Cr5S8 (space group C2/m) was studied in r²SCAN, where its G equals 45 GPa and its elastic modulus equals 112 GPa.
As24Ga16Ge3HgZn4 (space group P2) was studied in r²SCAN, where its G equals 37 GPa and its elastic modulus equals 95 GPa.
Fe2MnPt9 (space group P4/mmm) was studied in r²SCAN, where its G equals 93.0 GPa, its elastic modulus equals 247 GPa, its Poisson ratio (ν) equals 0.33, its calculated density equals 18 g cm⁻³, its incompressibility K equals 241 GPa and its elastic anisotropy index Aᵁ equals 0.46.
Within r²SCAN, B4HfTa2 (space group Immm) is found to have a G of 237 GPa and an elastic modulus of 556 GPa.
Ca5Ga2Mn4O16Sr (space group Pm) was studied in r2SCAN+U, where its G equals 63.7 GPa, its elastic modulus equals 168 GPa, its Poisson ratio (ν) equals 0.32, its calculated density equals 4.58 g cm⁻³, its incompressibility K equals 152 GPa and its elastic anisotropy index Aᵁ equals 0.61.
Bi2O2Te (space group I4/mmm) was studied in r2SCAN+rVV10, where its G equals 39 GPa and its elastic modulus equals 102 GPa.
GaHfMoO6 (space group P42nm) was studied in r2SCAN+U, where its G equals 107 GPa, its elastic modulus equals 278 GPa, its Poisson ratio (ν) equals 0.30, its calculated density equals 7.23 g cm⁻³, its incompressibility K equals 229 GPa and its elastic anisotropy index Aᵁ equals 0.97.
La2GeAs (space group Cmcm) was studied in r2SCAN+rVV10, where its G equals 38.6 GPa, its elastic modulus equals 97.6 GPa, its Poisson ratio (ν) equals 0.26, its calculated density equals 6.21 g cm⁻³, its incompressibility K equals 67.8 GPa and its elastic anisotropy index Aᵁ equals 0.93.
Within r²SCAN, FeGe3 (space group P-1) is found to have a G of 45 GPa.
Co4MgSc5 (space group P4/mmm) was studied in r²SCAN, where its G equals 53 GPa and its elastic modulus equals 130 GPa.
Ag6In2Sr (space group P4/mmm) was studied in r²SCAN, where its G equals 17.4 GPa, its elastic modulus equals 47.9 GPa, its Poisson ratio (ν) equals 0.37, its calculated density equals 8.09 g cm⁻³, its incompressibility K equals 60.8 GPa and its elastic anisotropy index Aᵁ equals 3.8.
ZnCoSnO4 (space group Imma) was studied in r2SCAN+U, where its G equals 66.2 GPa, its elastic modulus equals 175 GPa, its Poisson ratio (ν) equals 0.32, its calculated density equals 6.29 g cm⁻³, its incompressibility K equals 162 GPa and its elastic anisotropy index Aᵁ equals 0.47.
ZnAlBO4 (space group Pnma) was studied in PBEsol, where its G equals 88 GPa and its elastic modulus equals 229 GPa.
Within r²SCAN, Rh6TaW (space group P4/mmm) is found to have a G of 171 GPa, an elastic modulus of 432 GPa, a Poisson ratio (ν) of 0.26, a calculated density of 14.3 g cm⁻³, an incompressibility K of 300 GPa and an elastic anisotropy index Aᵁ of 0.28.
Within r²SCAN, Y2SiO4S (space group Pbcm) is found to have a G of 68.7 GPa, an elastic modulus of 167 GPa, a Poisson ratio (ν) of 0.22, a calculated density of 4.48 g cm⁻³, an incompressibility K of 95.5 GPa and an elastic anisotropy index Aᵁ of 0.24. In experiments on Y2SiO4S (phase not stated), the density is 4.513 g/cm³ (from X-ray cell).
Within r2SCAN+rVV10, CeK3Se6Y2 (space group C2/m) is found to have a G of 25.6 GPa, an elastic modulus of 63.4 GPa, a Poisson ratio (ν) of 0.24, a calculated density of 4.28 g cm⁻³, an incompressibility K of 39.9 GPa and an elastic anisotropy index Aᵁ of 0.62.
Within r²SCAN, bikitaite (Li2Al2Si4O11(OH)2·H2O) (space group P1) is found to have a G of 35.6 GPa, an elastic modulus of 86.3 GPa, a Poisson ratio (ν) of 0.21, a calculated density of 2.33 g cm⁻³, an incompressibility K of 48.5 GPa and an elastic anisotropy index Aᵁ of 1.1. When it is measured, the density is 2.28 g/cm³ (bikitaite, calculated from X-ray cell).
Within r²SCAN, CuLi2Sn2 (space group I41/amd) is found to have a G of 32.1 GPa, an elastic modulus of 80.4 GPa, a Poisson ratio (ν) of 0.25, a calculated density of 5.56 g cm⁻³, an incompressibility K of 53.9 GPa and an elastic anisotropy index Aᵁ of 0.48.
Within r²SCAN, CeCo9Si4 (space group I4/mcm) is found to have a G of 68.4 GPa, an elastic modulus of 184 GPa, a Poisson ratio (ν) of 0.34, a calculated density of 7.60 g cm⁻³, an incompressibility K of 194 GPa and an elastic anisotropy index Aᵁ of 1.1.
Within r²SCAN, syngenite (K2Ca(SO4)2·H2O) is found to have a G of 18.7 GPa, an elastic modulus of 48.5 GPa, a Poisson ratio (ν) of 0.29, a calculated density of 2.60 g cm⁻³, an incompressibility K of 38.0 GPa and an elastic anisotropy index Aᵁ of 0.69. Experimentally, it has a density of 2.6 g/cm³ (syngenite, printed as specific gravity).
rutile (O2Ti) was studied in r2SCAN+U+rVV10, where its G equals 119 GPa and its elastic modulus equals 307 GPa. Experiment gives it a shear modulus of 111 GPa (rutile) and a Young's modulus of 290 GPa (rutile).
BiO6RhSr2 (space group C2/m) was studied in r²SCAN, where its G equals 38.6 GPa, its elastic modulus equals 106 GPa, its Poisson ratio (ν) equals 0.37, its calculated density equals 7.18 g cm⁻³, its incompressibility K equals 138 GPa and its elastic anisotropy index Aᵁ equals 3.0.
Within r2SCAN+U, VB4O7 (space group Cmcm) is found to have a G of 131 GPa, an elastic modulus of 329 GPa, a Poisson ratio (ν) of 0.25, a calculated density of 3.68 g cm⁻³, an incompressibility K of 214 GPa and an elastic anisotropy index Aᵁ of 0.36.
Within r²SCAN, CCo3 (space group Pnma) is found to have a G of 70 GPa and an elastic modulus of 193 GPa.
Cu2Te4W (space group I-42m) was studied in r2SCAN+rVV10, where its G equals 18.1 GPa, its elastic modulus equals 44.1 GPa, its Poisson ratio (ν) equals 0.22, its calculated density equals 7.01 g cm⁻³, its incompressibility K equals 24.6 GPa and its elastic anisotropy index Aᵁ equals 0.82.
Cr2TiO8 (space group C2/m) was studied in r2SCAN+rVV10, where its G equals 29 GPa and its elastic modulus equals 66 GPa.
Ba3Rh2Sn4 (space group C2/m) was studied in r²SCAN, where its G equals 20.0 GPa, its elastic modulus equals 52.2 GPa, its Poisson ratio (ν) equals 0.30, its calculated density equals 6.69 g cm⁻³, its incompressibility K equals 41.2 GPa and its elastic anisotropy index Aᵁ equals 1.7.
Within r²SCAN, ZrTi2O (space group Cmmm) is found to have a G of 97.4 GPa, an elastic modulus of 241 GPa, a Poisson ratio (ν) of 0.24, a calculated density of 5.69 g cm⁻³, an incompressibility K of 152 GPa and an elastic anisotropy index Aᵁ of 0.16.
Li3N4W2 (space group P-6m2) was studied in r²SCAN, where its G equals 109 GPa and its elastic modulus equals 266 GPa.
K2NiF4-type Ca2GeO4 was studied in r²SCAN, where its G equals 96 GPa and its elastic modulus equals 239 GPa.
Within r²SCAN, Y8MnFe4Sc2GaO24 (space group P21/c) is found to have a G of 88 GPa and an elastic modulus of 227 GPa.
EuKO4P (space group Pnma) was studied in r²SCAN, where its G equals 30.8 GPa, its elastic modulus equals 80.6 GPa, its Poisson ratio (ν) equals 0.31, its calculated density equals 4.85 g cm⁻³, its incompressibility K equals 70.2 GPa and its elastic anisotropy index Aᵁ equals 1.2.